Simulation summary

| crystal | symmetry | system | method | remark | result |
|---|---|---|---|---|---|
| In1 Nb1 O4 | C2/m | Mg_In | r2SCAN with HSE06 band edges | - | (-/+) thermodynamic transition level above the valence band edge 0.86 eV; (-/+) thermodynamic transition level below the conduction band edge 4.20 eV |
| BaPtCl6 | C2/c | Cl vacancy, site 8f at 0.02 0.19 0.95 | r2SCAN+rVV10 with HSE06 band edges | - | (0/+) thermodynamic transition level above the valence band edge 1.10 eV; (0/+) thermodynamic transition level below the conduction band edge 2.00 eV; (-/0) thermodynamic transition level above the valence band edge 2.62 eV; (-/0) thermodynamic transition level below the conduction band edge 0.48 eV |
| Ag1 In2 P1 Se2 | I-4m2 | Ag_In | r2SCAN+rVV10 with HSE06 band edges | further charges may be stable | (2-/-) thermodynamic transition level above the valence band edge 0.84 eV; (2-/-) thermodynamic transition level below the conduction band edge 0.01 eV |
| Au1 S2 Y1 | R-3m | Au_i | DD-RSH-CAM | - | (-/+) thermodynamic transition level above the valence band edge 2.58 eV; (-/+) thermodynamic transition level below the conduction band edge 0.80 eV |
| Al1 N1 | - | Si_Al–Si_Al complex | DFT-r2SCAN | at or just beyond a band edge in HSE06 | (2-/0) thermodynamic transition level above the valence band edge 5.13 eV |
| Ga2 Ge1 Mg1 N4 | I-42m | Al_Mg | r2SCAN with HSE06 band edges | - | (0/+) thermodynamic transition level above the valence band edge 3.39 eV; (0/+) thermodynamic transition level below the conduction band edge 0.03 eV |
| Al4 O15 Sc2 Sr6 | C2 | Mg_Sc | DFT-HSE06 | - | (-/+) thermodynamic transition level above the valence band edge 0.93 eV; (-/+) thermodynamic transition level below the conduction band edge 4.85 eV |
| Cd2 S3 Zn1 | Imm2 | S_i | DFT-HSE06 | - | (+/2+) thermodynamic transition level above the valence band edge 0.35 eV; (+/2+) thermodynamic transition level below the conduction band edge 2.02 eV; (0/+) thermodynamic transition level above the valence band edge 0.46 eV; (0/+) thermodynamic transition level below the conduction band edge 1.91 eV |
| P4 Si1 Sn1 Zn2 | I-4 | Sn_Zn, on the 2a site, fractional coordinates 0, 0, 0 | DFT-HSE06 | - | (+/2+) thermodynamic transition level above the valence band edge 1.55 eV; (+/2+) thermodynamic transition level below the conduction band edge 0.40 eV; (0/+) thermodynamic transition level above the valence band edge 1.62 eV; (0/+) thermodynamic transition level below the conduction band edge 0.32 eV |
| Cu1 Nb1 O3 | C2/m | Cu_i | DFT-HSE06 | further charges may be stable | (+/2+) thermodynamic transition level above the valence band edge 0.13 eV; (+/2+) thermodynamic transition level below the conduction band edge 2.07 eV |
| Hf7TiO16 | P1 | Ti vacancy | DFT-HSE06 | - | (-/0) thermodynamic transition level above the valence band edge 1.80 eV; (-/0) thermodynamic transition level below the conduction band edge 2.95 eV |
| In1 Si1 Te3 | P-31m | H_i | DFT-HSE06 | further charges may be stable | (-/+) thermodynamic transition level above the valence band edge 0.85 eV; (-/+) thermodynamic transition level below the conduction band edge 0.10 eV |
| N6 Sc5 Y1 | C2/m | Zr_Sc, Wyckoff site 4h, x = 0, y = 0.17, z = 0.5 | r2SCAN with HSE06 band edges | further charges may be stable; Its formation energy is below zero at every Fermi level, so either the crystal takes up this defect in bulk, or a competing phase that would limit it isn't listed | (0/+) thermodynamic transition level above the valence band edge 0.95 eV; (0/+) thermodynamic transition level below the conduction band edge 0.00 eV |
| Y3CuSiS7 | P63 | Si vacancy | DFT-HSE06 | further charges may be stable | (0/2+) thermodynamic transition level above the valence band edge 0.99 eV; (0/2+) thermodynamic transition level below the conduction band edge 1.76 eV; (2-/0) thermodynamic transition level above the valence band edge 1.41 eV; (2-/0) thermodynamic transition level below the conduction band edge 1.34 eV; (4-/2-) thermodynamic transition level above the valence band edge 1.87 eV; (4-/2-) thermodynamic transition level below the conduction band edge 0.87 eV |
| Al1 Ca1 F1 O4 Si1 | C2/c | N_O, 8f lattice site located at 0.1, 0.21, 0.61 | DFT-HSE06 | - | (-/0) thermodynamic transition level above the valence band edge 2.84 eV; (-/0) thermodynamic transition level below the conduction band edge 4.43 eV |
| Sn3TeSe8 | R-3m | Sn vacancy | r2SCAN+rVV10 with HSE06 band edges | further charges may be stable | (0/2+) thermodynamic transition level above the valence band edge 0.16 eV; (0/2+) thermodynamic transition level below the conduction band edge 0.14 eV |